With r2SCAN+U and HSE06, we obtain for harmunite (calcium ferrite) a highest polar longitudinal optical phonon frequency of 663 cm-1. Calculations on BaSr2S3 in P-3m1 with r2SCAN and r2SCAN+rVV10 yield a highest polar longitudinal optical phonon frequency of 281 cm-1. With r2SCAN meta-GGA, we obtain for lithium triniobate in P2_1/c a highest polar longitudinal optical phonon frequency of 910 cm-1. Calculations on SnV4S8 in F-43m with r2SCAN+U and PBEsol+U yield a highest polar longitudinal optical phonon frequency of 407 cm-1. With r2SCAN meta-GGA, we obtain for BaYAgO3 in P2_1/m a highest polar longitudinal optical phonon frequency of 615 cm-1. With r2SCAN meta-GGA, we obtain for MgPt(BO3)2 in R-3 a highest polar longitudinal optical phonon frequency of 1382 cm-1. Calculations on Rb3In(IO3)6 in P-1 with r2SCAN meta-GGA yield a highest polar longitudinal optical phonon frequency of 829 cm-1. With r2SCAN meta-GGA, we obtain for Rh2(SeO3)3 in P6_3/m a highest polar longitudinal optical phonon frequency of 879 cm-1. With r2SCAN meta-GGA, we obtain for rubidium pentafluoroantimonate in Cmcm a highest polar longitudinal optical phonon frequency of 559 cm-1. Calculations on Pb2O3 in P21/c with r2SCAN meta-GGA yield a highest polar longitudinal optical phonon frequency of 541 cm-1. Calculations on wurtzite MgS in P63mc with r2SCAN meta-GGA yield a highest polar longitudinal optical phonon frequency of 436 cm-1. Measurements on MgS (NaCl type, Fm-3m) find a zone-centre LO phonon of 430 cm⁻¹. With r2SCAN and r2SCAN+rVV10, we obtain for Ca2Ga2Se2S3 in P-3m1 a highest polar longitudinal optical phonon frequency of 467 cm-1.